Calculated properties

crystal  symmetry  case  functional  remark  formation energy with Fermi level in mid gap [eV]
tetragonal NaPZn  #129  lithium on the zinc site (LiZn), in the growth that favours it most  r2SCAN with HSE06 band edges  -  -0.62
orthorhombic CdCsHoTe3  #63  magnesium on the holmium site (MgHo), in the growth that favours it most  r2SCAN+rVV10 with HSE06 band edges  further charges may be stable  -0.04
Sn5W8O22  P63/m  F on O's site, site 2a at 0 0 0.25, in the growth that favours it most  r2SCAN with HSE06 band edges  further charges may be stable  -0.19
Sr3GaN3  P63/m  Ga vacancy, in the growth that favours it most  r2SCAN with HSE06 band edges  further charges may be stable  0.98
Ru2HfSi  Fm-3m  Hf vacancy, in the growth that favours it most  r2SCAN with HSE06 band edges  further charges may be stable  0.23
tetragonal AgGaS4Si  #82  silicon vacancy (VSi), in the growth that favours it most  r2SCAN with HSE06 band edges  further charges may be stable  2.16
rhombohedral B2BiLuO6  #148  nitrogen on the oxygen site (NO), in the growth that favours it most  r2SCAN with HSE06 band edges  further charges may be stable  2.61
Ta2Sb2S7  Imm2  Se on S's site, site 4d at 0 0.31 0.18, in the growth that favours it most  r2SCAN+rVV10 with HSE06 band edges  -  0.15
rhombohedral thallium bismuth sulfide (TlBiS2)  #166  antisite sulfur on the bismuth sublattice (SBi), in the growth that favours it most  r2SCAN+rVV10 with HSE06 band edges  -  1.15
tetragonal silicon disulfide  -  sulfur interstitial (S_i), in the growth that favours it most  r2SCAN with HSE06 band edges  -  1.36
rhombohedral bismuth telluride  -  tellurium vacancy (VTe), site 6c at 0 0 0.21, in the growth that favours it most  r2SCAN+rVV10 with HSE06 band edges  further charges may be stable  1.17
monoclinic Al2Cu2S3Se  #5  fluorine on the sulfur site (FS), site 4c at 0.25 0.27 0.74, in the growth that favours it most  r2SCAN with HSE06 band edges  -  2.06
monoclinic HKO8P2Zr  #13  oxygen vacancy (VO), site 4g at 0.25 0.29 0.21, in the growth that favours it most  r2SCAN with HSE06 band edges  further charges may be stable  2.81
beta-germanium diselenide  #14  germanium vacancy (VGe), site 4e at 0.17 0.15 0.28, in the growth that favours it most  r2SCAN+rVV10 with HSE06 band edges  further charges may be stable  0.89
orthorhombic SnSr2  #62  strontium interstitial (Sr_i), in the growth that favours it most  r2SCAN with HSE06 band edges  further charges may be stable  1.80
monoclinic As2H4NO7Sc  #14  sulfur on the nitrogen site (SN), in equilibrium with the phases into which the crystal would decompose  r2SCAN with HSE06 band edges  The perfect crystal gains by a distortion that a defect or a carrier set off in another calculation, so it is probably unstable at 0 K, and these numbers are for the undistorted form  2.72
orthorhombic strontium trisulfide (SrS3)  #41  oxygen on the sulfur site (OS), site 8b at 0.14 0.17 0.64, in the growth that favours it most  r2SCAN+rVV10 with HSE06 band edges  further charges may be stable  1.14
sinoite (disilicon dinitride oxide)  -  tungsten on the silicon site (WSi), in the growth that favours it most  r2SCAN with HSE06 band edges  -  4.02
tetragonal AgCuHgSe4Si  #82  magnesium on the copper site (MgCu), in the growth that favours it most  r2SCAN with HSE06 band edges  further charges may be stable  0.15
trigonal calcium magnesium nitride (CaMg2N2)  #164  aluminum on the magnesium site (AlMg), in the growth that favours it most  r2SCAN with HSE06 band edges  -  -0.12
tetragonal CuInS4Si  #82  nitrogen on the sulfur site (NS), in the growth that favours it most  r2SCAN with HSE06 band edges  -  2.36
orthorhombic Ga2InN3  #36  magnesium on the gallium site (MgGa), in equilibrium with the phases into which the crystal would decompose  r2SCAN with HSE06 band edges  further charges may be stable  0.99
rhombohedral Ga2MgS2Se2  #166  gallium vacancy (VGa), in the growth that favours it most  r2SCAN+rVV10 with HSE06 band edges  further charges may be stable  1.89
SrZn2O3  Immm  Li on Zn's site, in the growth that favours it most  r2SCAN with HSE06 band edges  further charges may be stable  -0.27
spinel CdSc2Se4  -  scandium interstitial (Sc_i), in the growth that favours it most  r2SCAN+rVV10 with HSE06 band edges  further charges may be stable  0.52
AlN  F-43m  C on N's site, in the growth that favours it most  r2SCAN with HSE06 band edges  -  2.06
monoclinic Ca4N4Si  #14  carbon on the nitrogen site (CN), site 4e at 0.4 0.53 0.6, in the growth that favours it most  r2SCAN with HSE06 band edges  further charges may be stable  1.78
orthorhombic AgBaSe3Y  #63  strontium on the silver site (SrAg), in the growth that favours it most  r2SCAN+rVV10 with HSE06 band edges  -  3.12
Sc2TeSe2  Immm  F on Te's site, in the growth that favours it most  r2SCAN+rVV10 with HSE06 band edges  -  1.05
monoclinic diselenium pentoxide (Se2O5)  #14  fluorine on the oxygen site (FO), site 4e at 0.21 0.61 0.88, in equilibrium with the phases into which the crystal would decompose  r2SCAN+rVV10 with HSE06 band edges  further charges may be stable  0.28
alpha-germanium telluride  -  silicon on the tellurium site (SiTe), in the growth that favours it most  r2SCAN+rVV10 with HSE06 band edges  further charges may be stable  0.98
novgorodovaite (Ca2(C2O4)Cl2·2H2O)  -  chlorine vacancy (VCl), in equilibrium with the phases into which the crystal would decompose  r2SCAN with HSE06 band edges  further charges may be stable  1.35